DFT results

## CaCdYZn (P4mm)
GGA-PBEsol results
direction-averaged ρλ: 13.81 10⁻¹⁶ Ω m²
basal-plane ρλ: 11.45 10⁻¹⁶ Ω m²
(ρλ)_c: 23.52 10⁻¹⁶ Ω m²
isotropic Poisson ratio (VRH): 0.261
speed of sound (longitudinal, polycrystalline): 4.009 km/s
vt (polycrystal): 2.280 km/s

## amorphous Fe90Nb5Ta5
r²SCAN results
remark: a learned potential made the glass; some cells are partly ordered; this method failed its lab check
vibrational contribution to the thermal conductivity at 300 K: 0.82 W/m-K

## Co₄GaTi₃ (R3̄m)
r²SCAN results
4p orbital population per Ga atom (occupied states): 2.8
Ga 4p-band center vs. EF (occupied states): -3.50 eV

## Al2TiTe5 (P63/mmc)
r2SCAN+rVV10 results
net spin moment: 0.0 μ_B/atom

## Nb₃O₂₀V₅ (P4/n)
r2SCAN+U results
εs: 49

## Ag2ZnSnTe3S (Cm)
r2SCAN+rVV10 results
ρ: 5.82 g/cm³
energy relative to competing phases: 100 meV per atom
atomization energy per atom: 3.02 eV atom⁻¹

## Na₂S₃Sn₂ (Cm)
r²SCAN results
bulk modulus B0: 22 GPa

## LaMg₂N₄Nb (Pmn2₁)
r²SCAN results
mean on-site force constant Φii of La: 187 N/m
mean on-site force constant Φii of Mg: 151 N/m
mean on-site force constant Φii of Nb: 571 N/m
mean on-site force constant Φii of N: 221 N/m